formula	space group	system	method	remark	result
copper aluminum ditelluride	No. 122	F(Te) center	hybrid DFT (HSE06)	further charges may be stable	E(+/-) - E_VBM 1.13 eV; E_CBM - E(+/-) 1.13 eV; E(-/3-) - E_VBM 2.08 eV; E_CBM - E(-/3-) 0.18 eV
Ge1 Mg1 Sr1	No. 62	Va(Sr) center	r2SCAN with HSE06 band edges	-	E(0/-) - E_VBM 0.01 eV; E_CBM - E(0/-) 0.38 eV; E(-/2-) - E_VBM 0.03 eV; E_CBM - E(-/2-) 0.36 eV
chalcopyrite AgGaS2	I-42d	Ga on Ag's site	r2SCAN with HSE06 band edges	further charges may be stable	E(2+/0) - E_VBM 1.43 eV; E_CBM - E(2+/0) 0.82 eV
HfZrO4	P-4m2	interstitial Zr	r2SCAN with HSE06 band edges	further charges may be stable	E(+/0) - E_VBM 4.36 eV; E_CBM - E(+/0) 1.60 eV
Ga1 S6 Y3	No. 36	H(i) center	r2SCAN with HSE06 band edges	-	E(+/-) - E_VBM 1.79 eV; E_CBM - E(+/-) 1.31 eV
Ag1 Ga1 Mg2 S4	No. 121	Va(Ga) center	r2SCAN with HSE06 band edges	further charges may be stable	E(0/-) - E_VBM 1.56 eV; E_CBM - E(0/-) 1.70 eV; E(2-/3-) - E_VBM 2.55 eV; E_CBM - E(2-/3-) 0.72 eV
amorphous Al25Si12.5O62.5	-	Cu(i) center, arithmetic mean over sites	hybrid DFT (HSE06)	this method failed its lab check; a learned potential made the glass; HSE06 spreads holes too much in silica	E(+/-) - E_VBM 4.21 eV; E_CBM - E(+/-) 1.53 eV
schafarzikite-type zinc antimonite	-	Va(O) center, Wyckoff position 8h (0.14, 0.4, 0)	DD-RSH-CAM	further charges may be stable	E(2+/0) - E_VBM 2.73 eV; E_CBM - E(2+/0) 1.63 eV
triclinic silver dimolybdate	-	Va(O) center, site multiplicity 2, Wyckoff letter i, coordinates 0.17, 0.05, 0.67	DD-RSH-CAM	further charges may be stable	E(2+/+) - E_VBM 2.22 eV; E_CBM - E(2+/+) 1.85 eV; E(+/0) - E_VBM 3.31 eV; E_CBM - E(+/0) 0.76 eV
O19 Ta6 Te2	No. 176	Te(Ta) center	hybrid DFT (HSE06)	-	E(+/-) - E_VBM 2.51 eV; E_CBM - E(+/-) 1.82 eV
triclinic CaGe2O5	-	H(i) center	r2SCAN with HSE06 band edges	-	E(+/-) - E_VBM 4.13 eV; E_CBM - E(+/-) 0.50 eV
LiSi2N3	Cmc21	Li vacancy	hybrid DFT (HSE06)	further charges may be stable	E(0/-) - E_VBM 0.89 eV; E_CBM - E(0/-) 5.61 eV